DFT results

## Ag2SnGeS4 [Pmn21], Sb on Ge's site, in the growth that favours it most
r²SCAN with HSE06 band edges results
defect formation enthalpy with the Fermi energy at midgap: 1.14 eV

## SrAg₆O₄ [Pnna]
r²SCAN results
rms displacement of O along the a axis at 298 K: 0.134 Å
r.m.s. amplitude of vibration of oxygen parallel to the b axis at 298 K: 0.125 Å
root-mean-square displacement of oxygen along the c axis at 298 K: 0.127 Å

## PN₂H [P2/c]
r²SCAN results
average P vibrational frequency ωav: 593 cm⁻¹
average N vibrational frequency ωav: 668 cm⁻¹
average H vibrational frequency ωav: 1650 cm⁻¹

## CaMgSn₅ [Cmmm]
r²SCAN results
unsigned quadrupole coupling constant (QCC) of Mg: 3.41 MHz
highest-frequency Mg NQR line: 0.971 MHz

## Au7Cu [Fm-3m]
MACE-MPA-0 (machine-learned potential) results
V/N: 17.5 Å³ per atom

## Sr₃NiBi₂O₉ [P3̄m1]
MACE-MPA-0 (machine-learned potential) results
remark: without LO-TO splitting
highest optical phonon frequency at Γ: 679 cm⁻¹

## Ba₂TiSe₃S [Immm]
r²SCAN+rVV10 results
unsigned quadrupole coupling constant (QCC) of Ti: 10.1 MHz
highest-frequency Ti NQR line: 2.16 MHz
electric field gradient (EFG) Vzz at sulfur nuclei: 2.67 ×10²¹ V/m²
S-site field-gradient asymmetry parameter: 0.30
unsigned quadrupole coupling constant (QCC) of S: 4.47 MHz
highest-frequency S NQR line: 2.27 MHz

## ErMoO4Cl [C2/m], at 300 K
r²SCAN results
frequency at 50% cumulative lattice thermal conductivity for 100 nm grains: 54 cm⁻¹
frequency at 90% cumulative lattice thermal conductivity for 100 nm grains: 247 cm⁻¹

## high-temperature BaSiO₃(001) on hexagonal Na₃Sb(0001)
r²SCAN+rVV10 with HSE06 band edges results
hole barrier from the film into the substrate: -3.53 eV
electron barrier from the substrate into the film: 2.04 eV

## K₂Cu₂PaTe₄ [C2/m]
r²SCAN+rVV10 results
Pa-site μ_spin magnitude (incl. SOC): 0.97 μB

## a-Ge₂₅As₁₄Te₆Se₅₅ (at.%)
r²SCAN+rVV10 results
remark: a learned potential made the glass; its conductivities tend to be high
Cahill-Pohl minimum thermal conductivity at 300 K: 0.27 W/mK
high-temperature k_min from the Cahill model: 0.28 W/mK
longitudinal speed of sound: 2.30 km/s
transverse sound velocity: 1.25 km/s

## Mg₄Nb₂O₉ [P3̄c1], titanium-for-niobium substitution (Ti_{Nb})
r²SCAN with HSE06 band edges results
remark: further charges may be stable
transition level (+2/0) below Ec: 4.78 eV

## CaMnGe₂O₆ [C2/c]
r²SCAN+U results
elastic stiffness C46: 2.4 GPa

## HfTaN [Cmmm]
PET-OMAD-S (machine-learned potential) results
enthalpy of formation: -1.19 eV per atom

## MgSnN₂ [Pna2₁]
r²SCAN + SOC results
σ/τ at zero doping and T = 900 K: 0.00041 ×10¹⁸ per Ω m s

## AgAuSn [R-3m]
BEEF-vdW results
remark: doubtful: it includes the strain energy of another functional's geometry
enthalpy of formation: 0.00 eV per atom

## Sr₆TiRu₂O₁₂ [C2/m]
r²SCAN results
net spin moment: 0.00 μ_B/atom

## NaBa₂Cu₃S₅ [C2/m]
r²SCAN results
net spin moment: 0.00 μ_B/atom

## Ba₃Rh(BO₃)₃ [R3̄]
r²SCAN results
electron polaron coupling constant α: 6.92
Fröhlich coupling constant α for holes: 12.4
averaged LO-phonon energy ELO: 48 meV

## Pb₄SnTe₅ [I4/mmm]
GAM results
remark: doubtful: it includes the strain energy of another functional's geometry
enthalpy of formation: -0.23 eV per atom

## Sc₃IrZn₃Ge₂ [P6̄2m]
r²SCAN results
ε′(633 nm): 2.5
imaginary dielectric function ε2(633 nm): 20

## K₃Tl₂RhO₆ [C2/m]
HSE06 results
calculated band gap: 1.82 eV

## MgZrO3 [R-3]
r²SCAN results
band gap pressure coefficient: -0.6 meV/GPa
calculated change in band gap per unit volumetric strain: 0.09 eV
calculated aV (lowest direct gap): 0.05 eV
hydrostatic bulk modulus: 153 GPa

## La₂FeIr₃As₄ [P4̄m2]
r²SCAN results
enthalpy of formation: -0.84 eV per atom